DFT results

1. Li2TaNbO6 [C2/c]: PBE unit cell volume 501.2 Å³, number of atoms in the cell 40
2. La2IrRh [Fm-3m, No. 225]: r2SCAN unit cell volume 367.4 Å³, number of atoms in the cell 16, volume per atom 22.97 Å³
3. CdCuO2 [R3m, No. 160]: optB86b-vdW cell volume V (hexagonal axes) 165.6 Å³, number of formula units Z 3
4. TiRuV4W2O20 [Pm, No. 6]: PET-OMAD-S (machine-learned potential) unit cell volume (Z = 1) 430.7 Å³, volume per atom 15.38 Å³
5. TaMo2 [P-3m1, No. 164]: PBEsol unit-cell volume 47.96 Å³, number of atoms in the cell 3, volume per atom 15.99 Å³
6. HgZn4Te5 [I-4, No. 82]: Stillinger-Weber (force field) cell volume 587.3 Å³, number of formula units Z 2
7. PbB2Te4 [I422]: HSE06 cell volume 385.0 Å³, number of formula units Z 2
8. Nb7Ru [Im-3m, No. 229]: GFN1-xTB (tight binding) unit cell volume 289.1 Å³, number of atoms in the cell 16, volume per atom 18.07 Å³